First-principles data

compound  space group  system  theory  remark  result
CuCdAlTe₃  Cm, no. 8  Cu-site vacancy (VCu)  DFT-HSE06  -  ε(0/−) − E_v 0.04 eV; E_c − ε(0/−) 1.47 eV
chalcopyrite CuGaTe₂  -  native Ga interstitial (Gaᵢ)  r2SCAN+rVV10 with HSE06 band edges  -  ε(+/0) − E_v 1.24 eV; E_c − ε(+/0) 0.16 eV; ε(0/−) − E_v 1.38 eV; E_c − ε(0/−) 0.02 eV
rock-salt BaSe  Fm-3m  As on Se's site  DFT-HSE06  -  ε(3+/+) − E_v 0.47 eV; E_c − ε(3+/+) 2.34 eV; ε(+/0) − E_v 0.55 eV; E_c − ε(+/0) 2.25 eV; ε(0/−) − E_v 1.40 eV; E_c − ε(0/−) 1.41 eV
h-BN  P6₃/mmc, no. 194  C on the B site next to H in an interstitial position (C_B–Hᵢ)  DFT-HSE06  -  ε(2+/0) − E_v 1.33 eV; E_c − ε(2+/0) 4.22 eV
melt-quenched amorphous Zr₃₃.₃₃O₆₆.₆₇ (at.%)  -  Lu on the Zr site (LuZr), site-averaged  DFT-HSE06  this method failed its lab check; a learned potential made the glass  ε(0/−) − E_v 0.98 eV; E_c − ε(0/−) 4.23 eV
BiF₅  I4/m, no. 87  Hf on the Bi site (HfBi)  r2SCAN+rVV10 with HSE06 band edges  -  ε(+/0) − E_v 0.99 eV; E_c − ε(+/0) 3.12 eV; ε(0/−) − E_v 2.75 eV; E_c − ε(0/−) 1.36 eV
RuPS  P21/c  N on S's site  DFT-HSE06  further charges may be stable  ε(+/−) − E_v 0.39 eV; E_c − ε(+/−) 0.85 eV
Be₂PN₃  Cmc2₁, no. 36  N-site vacancy (VN), on the 8b lattice site at 0.16, 0.17, 0.38  r2SCAN with HSE06 band edges  further charges may be stable  ε(−/3−) − E_v 5.01 eV; E_c − ε(−/3−) 1.32 eV
Bi6TeO12  R-3  interstitial Bi  DD-RSH-CAM  -  ε(3+/+) − E_v 2.54 eV; E_c − ε(3+/+) 1.60 eV
Zn4P6ON12  I-43m  Pm on Zn's site  r2SCAN with HSE06 band edges  further charges may be stable; 4f levels left out  ε(+/0) − E_v 3.89 eV; E_c − ε(+/0) 0.74 eV
melt-quenched amorphous Al₂₅Si₁₂.₅O₆₂.₅ (at.%)  -  Cr on the Al site (CrAl), site-averaged  DFT-HSE06  this method failed its lab check; a learned potential made the glass; HSE06 spreads holes too much in silica  ε(2+/+) − E_v 0.24 eV; E_c − ε(2+/+) 5.50 eV; ε(+/0) − E_v 1.62 eV; E_c − ε(+/0) 4.12 eV; ε(0/−) − E_v 3.81 eV; E_c − ε(0/−) 1.93 eV
melt-quenched amorphous Nb₂₈.₅₇O₇₁.₄₃ (at.%)  -  O-site vacancy (VO), site-averaged  DFT-r2SCAN  the same calculation in HSE06 failed its lab check; a learned potential made the glass  ε(2+/+) − E_v 3.01 eV; ε(+/0) − E_v 2.87 eV; ε(0/−) − E_v 3.16 eV; ε(2+/0) − E_v 2.93 eV
CuBSe2  Pna21  As on Se's site, site 4a at 0.11 0.14 0.61  r2SCAN with HSE06 band edges  -  ε(0/−) − E_v 0.15 eV; E_c − ε(0/−) 2.45 eV
m-HfO₂  -  C on the O site next to Sn on the Hf site (CO–SnHf)  DFT-r2SCAN  -  ε(4+/2+) − E_v 1.73 eV; ε(2+/2−) − E_v 2.14 eV
trigonal Te  P3121  Te vacancy  r2SCAN+rVV10 with HSE06 band edges  further charges may be stable  ε(0/2−) − E_v 0.18 eV; E_c − ε(0/2−) 0.43 eV
Si₂N₂O  Cmc2₁, no. 36  Al on the Si site next to F on the O site (AlSi–FO)  DFT-r2SCAN  -  ε(0/2−) − E_v 4.17 eV